[DFT-r2SCAN] SrCuZrS3 (Cmcm): strontium electric field gradient (V_zz) = 1.82 ×10²¹ V/m², η of the EFG at Sr = 0.55, magnitude of the Sr quadrupole coupling constant = 13.4 MHz, max. NQR freq. (Sr) = 2.18 MHz, copper electric field gradient (V_zz) = -0.78 ×10²¹ V/m², η of the EFG at Cu = 0.34
[DFT-r2SCAN] BiSc6Se2S3 (C2/m): N(E_F) with SOC = 0.42 per eV per atom
[DFT-HSE06] silver hexafluoroantimonate (AgSbF6) (R-3): lowest zone-center optical phonon frequency (negative if imaginary) = 34.24 cm-1
[r²SCAN+rVV10] Y5Ge2Sb2 (Cmce): ħω_p = 1.83 eV, Fermi velocity v_F (rms) = 2.10 ×10⁵ m/s, product of electrical resistivity ρ and carrier mean free path λ = 33.4 ×10⁻¹⁶ Ω m², min. plasma freq. = 1.54 eV, largest principal plasma frequency = 1.97 eV, electrical resistivity times electron mean free path (ρ·λ) for transport along the best axis = 29.7 ×10⁻¹⁶ Ω m²
[DFT-r2SCAN] ErDy2K3O6 (C2/m): E_f = -3.05 eV/atom
[r²SCAN on a learned potential's paths] YScO3 (Ibca), O migration by the vacancy mechanism, charge: -2, path: the easiest: diffusion barrier = 0.87 eV
[r²SCAN + SOC] boron (B) (Pnnm), positive charge carriers (holes): max. power factor/τ (T = 300 K) = 14 ×10¹⁰ W/(m K² s), max. power factor/τ (T = 600 K) = 43 ×10¹⁰ W/(m K² s), max. power factor/τ (T = 900 K) = 80 ×10¹⁰ W/(m K² s)
[DFT-r2SCAN] RhRuEuGe2 (I-4m2): mean net atomic charge of Eu from Bader analysis = 1.42 e, mean net atomic charge of Ru from Bader analysis = -0.51 e, mean net atomic charge of Rh from Bader analysis = -0.67 e, mean net atomic charge of Ge from Bader analysis = -0.12 e